First-principles data

Crystal & Symmetry & Theory & Result \\
\hline
orthorhombic SrIrIn$_{4}$ intermetallic & Cmcm & DFT-r2SCAN & cell volume (Z = 4) 585.8 Å³; volume per atom 24.41 Å³ \\
quadruple perovskite CaCu$_{3}$Fe$_{4}$O$_{12}$ & Im-3 & r2SCANh & cell volume (Z = 2) 379.2 Å³; volume per atom 9.480 Å³ \\